First-principles data

With HSE06, we obtain for Na2ZnNiF6 (space group P21/c) a magnitude of the largest Ni magnetic moment within atomic spheres of 1.76 Bohr magnetons.
With PET-OMat-S+D3(BJ) (machine-learned potential), we obtain for ordered Hg$_{0.25}$Zn$_{0.75}$S$_{0.75}$Se$_{0.25}$ (space group #160) an elastic stiffness c44 of 21.60 GPa, a Voigt-Reuss-Hill Poisson ratio ν$_{VRH}$ of 0.331, an aggregate compressional wave velocity V$_{P}$ of 4.295 km/s, a S-wave velocity of the polycrystalline material of 2.161 km/s and a Debye temperature Θ$_{D}$ from the average sound velocity of 258.6 K.
Calculations on Hg$_{4}$Mg$_{2}$SeTe$_{5}$ (space group #8) with r2SCAN yield a calculated density of 6.435 g/cm3, an average nearest-neighbour interatomic distance of 2.767 Å, a lattice parameter a of 15.12 Å, a length of lattice vector b of 4.584 Å, a c lattice constant of 12.88 Å and a lattice angle β of the conventional cell of 115.0 degrees.
Calculations on CaCdC2O6 (space group R-3) with PBEsol yield a photon energy at which the absorption coefficient reaches 10 μm⁻¹ of 4.975 eV, a reflectance R at λ = 589 nm of 8.430 %, a n(589 nm) of 1.818, an Im(ñ) at 589 nm of 0.000, a n(193 nm) of 2.249 and an Im(ñ) at 193 nm of 0.666.
With PET-OMAD-S (machine-learned potential), we obtain for La$_{2}$B$_{3}$C (space group #44) a formation energy from the elements of -0.17 eV/atom.
Calculations on Zr6C3O2 (space group C2/m) with r2SCAN yield a C11 of 361 GPa, a C12 of 115 GPa, a C13 of 117 GPa, a C22 of 361 GPa, a C23 of 111 GPa and a C33 of 323 GPa.
With r²SCAN+rVV10, we obtain for La4GaPS2 (space group P2/m) a Ga 4p-band center vs. E$_{F}$ (occupied states) of -0.59 eV, an electron occupation of the 3p subshell per phosphorus atom of 3.8, a P 3p-band center vs. E$_{F}$ (occupied states) of -2.25 eV, an electron occupation of the 3p subshell per sulfur atom of 4.6 and a S 3p-band center vs. E$_{F}$ (occupied states) of -4.08 eV.
Calculations on BaZrCl6 (space group C2/c) with r²SCAN+rVV10 shifted to the HSE06 gap yield an energy at which direct absorption first reaches 1 per micrometre of 4.85 eV, a computed onset energy in excess of the band gap E$_{g}$ of 0.18 eV, an energy at which direct absorption first reaches 10 per micrometre of 5.05 eV, a direct optical absorption coefficient α at λ = 589 nm of 0.00 per μm and a photovoltaic efficiency limit of a 0.5 μm film from direct optical transitions of 0.0 %.
With r2SCAN, we obtain for Y$_{2}$NiIr$_{4}$P$_{3}$ (space group #115) an average QTAIM charge of Y of 1.81 e, an average QTAIM charge of Ni of 0.08 e, an average QTAIM charge of Ir of -0.75 e and an average QTAIM charge of P of -0.23 e.
With r²SCAN+rVV10 shifted to the HSE06 gap, we obtain for K2TbScTe4 (space group P2/m) a RI (λ = 589 nm, ⊥ ab plane) of 2.68, a refractive index for 589 nm light polarised parallel to the b-axis of 3.17 and a refractive index at 589 nm for light polarized along a of 3.20.
Calculations on Mg$_{4}$CrS$_{5}$ (space group #12) with r2SCAN yield a formation energy from the elements of -1.49 eV/atom.
With r2SCAN, we obtain for Pt$_{5}$CdSb (space group #123) an unscreened Drude plasma energy of 4.89 eV, a minimum Drude plasma frequency over polarization directions of 4.80 eV, a quasi-static Q$_{LSPR}$ (−ε$_{1}$/ε$_{2}$) at 633 nm of 0.38, an α$_{s}$ (opaque sample) of 33 %, a light transmittance τ$_{v}$ of a 10 nm layer of 17 % and a spectral width of the hyperbolic regime of 0.00 eV.
With r²SCAN+rVV10, we obtain for Ba$_{2}$GaSbO (space group #11) an average volume per atom of 29.9 A^3/atom.
Calculations on ordered FrI0.25Br0.75 (space group Cmmm) with HSE06 yield a computed band gap of 4.66 eV.
Calculations on PdGe (space group #198) (under 10 GPa pressure) with optB88-vdW (remark: without LO-TO splitting) yield a highest Γ-point phonon frequency of 195 1/cm.
Calculations on Ag3AuTe2 (space group R32) with LDA yield a hole eff. mass (directional harmonic avg.) of 0.750 m_0.
Calculations on SrLaMnSnO$_{6}$ (space group #1) with r²SCAN+U yield a shortest Mn–O distance of 1.93 Å, a shortest Sn–O distance of 2.02 Å, a shortest La–O distance of 2.42 Å and a shortest Sr–O distance of 2.50 Å.
With r²SCAN+U, we obtain for NbVO$_{4}$(010) (space group #12) (top layer NbVO$_{4}$, then NbVO$_{4}$) a V surface-atom displacement along the outward normal, referenced to the slab center of 0.01 Å and a Nb surface-atom displacement along the outward normal, referenced to the slab center of -0.08 Å.
Calculations on LaPtCu2 (space group R3m) with r2SCAN yield an ε″ (interband, 3 eV) of 10 and an ε″ (interband, 5 eV) of 5.7.
Calculations on ordered Na$_{0.5}$Li$_{0.5}$CdAlF$_{6}$ (space group #149) with r²SCAN+U, scaled to measurement yield a r2SCAN+U-derived photon energy of Mn(II) emission of 2.33 eV.
Calculations on Cs$_{2}$ZnP$_{2}$Se$_{6}$ (space group #2) with r²SCAN+rVV10 yield a mean Bader atomic volume of cesium of 37.9 Å^3, a mean Bader atomic volume of zinc of 14.1 Å^3, a mean Bader atomic volume of phosphorus of 14.7 Å^3 and a mean Bader atomic volume of selenium of 35.4 Å^3.
With PET-OMAD-S (machine-learned potential), we obtain for InNiSb (space group #216) an average volume per atom of 19.9 A^3/atom.
Calculations on HfNb$_{2}$N (space group #129) with r²SCAN+SOC (remark: doubtful: the average over energy may be far from the value at the Fermi level itself, and can even change the other way) yield a mean density of states in a window of roughly ±0.2 eV centred on E$_{F}$ of 0.758 states/eV per atom.
When CsMnCl3 (R-3m) is measured, the density is 3.49 g/cm³ (CsMnCl3 I (rhombohedral, 9-layer), X-ray density). With r²SCAN+U+rVV10, we obtain for CsMnCl$_{3}$ (space group #166) a ΔE$_{hull}$ of 0.0 meV atom⁻¹ and a calculated density of 3.55 g/cm3.